| compound | symmetry | case | method | remark | result |
|---|---|---|---|---|---|
| MgMnZn4 | F-43m | - | r2SCAN | - | unscreened plasma energy of free electrons 3.80 eV; lowest plasmon 12.76 eV; plasmonic quality −ε1/ε2 at 633 nm 0.25; sunlight absorbed by an opaque piece 33 %; daylight through a 10 nm film 15 %; mean interband ε2 from 800 to 2500 nm 60 |
| orthorhombic Pb$_{3}$ZrTi$_{2}$O$_{9}$ | Pmm2 | vacant O site, 1d (0.5, 0.5, 0.11), growth limit minimizing the defect's ΔH$_{f}$ | r2SCAN with HSE06 band edges | - | formation energy with Fermi level at valence band top (charge +2) -2.84 eV |
| tetragonal La$_{2}$AsN | P4/nmm | - | r2SCAN | - | density 6.08 g/cm³ |
| trigonal MgAl$_{2}$Si$_{2}$ | P$\bar{3}$m1 | - | r2SCAN | - | phonon energy below which half of the resistivity at 77 K lies 13 meV |
| triclinic Ca$_{2}$TaVO$_{6}$ | P$\bar{1}$ | - | r2SCAN+U | - | electron mass (at 2° from c) 7.5 m_e; electron mass (at 6° from a) 30 m_e |
| hexagonal NbCoZn | P$\bar{6}$2m | - | r2SCAN | - | field gradient Vzz (Nb) 1.34 ×10²¹ V/m²; field gradient's asymmetry (Nb) 0.24; quadrupole coupling size (Nb) 10.4 MHz; highest NQR line (Nb) 1.72 MHz; field gradient Vzz (Zn) 1.84 ×10²¹ V/m²; field gradient's asymmetry (Zn) 0.67 |
| Cs2MgH4 | I4/mmm | holes | HSE06 + SOC | - | Seebeck coefficient at 600 K (doping 1e+18 per cm³) 740 μV/K; Seebeck coefficient at 600 K (doping 1e+19 per cm³) 542 μV/K; Seebeck coefficient at 600 K (doping 1e+20 per cm³) 344 μV/K; Seebeck coefficient at 600 K (doping 1e+21 per cm³) 154 μV/K |
| cubic BaInBi$_{4}$ | F$\bar{4}$3m | Sb incorporated on the Bi sublattice, 25% Sb doping | WC | doubtful: the cells may differ in a second way, such as a distortion that only some of them made, so their differences needn't come from the stated change | reflectance at 589 nm 65.69 %; refractive index at 589 nm 2.411; extinction coefficient at 589 nm 4.059; refractive index at 193 nm 0.588; extinction coefficient at 193 nm 1.836 |
| NiAu4Cu2 | I4/mmm | neutral Ni vacancy, 28-atom cell, from the pure elements | r2SCAN | - | formation energy 0.4 eV |
| SnSe monolayer in contact with TaN(100) | - | - | r2SCAN+rVV10 | the sheet didn't stay whole | spacing 2.77 Å; work function of the contact 3.16 eV |
| cubic LaPtAuIn | F$\bar{4}$3m | - | r2SCAN | - | formation energy -0.8 eV per atom |
| tetragonal TaNb$_{14}$Ru | P4/mmm | - | r2SCAN | - | electrons per atom (filled shells, Ta 5d) 3.9; band centre from the Fermi level (filled shells, Ta 5d) -1.69 eV; electrons per atom (filled shells, Nb 4d) 4.2; band centre from the Fermi level (filled shells, Nb 4d) -1.72 eV; electrons per atom (filled shells, Ru 4d) 7.2; band centre from the Fermi level (filled shells, Ru 4d) -2.59 eV |
| monoclinic K$_{2}$La$_{2}$SnS$_{6}$ | C2/m | - | r2SCAN+rVV10 | - | band centre from the valence band top (filled shells, Sn 5s) -7.00 eV; electrons per atom (filled shells, Sn 5p) 1.9; electrons per atom (filled shells, S 3p) 4.8; band centre from the valence band top (filled shells, S 3p) -1.11 eV |
| monoclinic Ba$_{3}$Sr$_{2}$Ti$_{5}$O$_{15}$ | C2/m | - | PBEsol | - | formation energy -3.2 eV per atom |
| Li2In | Cmcm | - | r2SCAN | - | resistivity rise at 300 K 0.37 % per K; resistivity at 77 K 2.5 μΩ cm; resistivity of 8nm wire along best of three axes at 300 K 23 μΩ cm; current weighted mean free path at 300 K 11 nm; Drude lifetime at 300 K 11 fs; electronic thermal conductivity by Wiedemann Franz at 300 K 48 W/(m K) |
| Lu2O2(O2) | C2/m | holes | r2SCAN + SOC | - | Seebeck coefficient at 900 K (doping 1e+18 per cm³) 829 μV/K; Seebeck coefficient at 900 K (doping 1e+19 per cm³) 630 μV/K; Seebeck coefficient at 900 K (doping 1e+20 per cm³) 433 μV/K; Seebeck coefficient at 900 K (doping 1e+21 per cm³) 244 μV/K |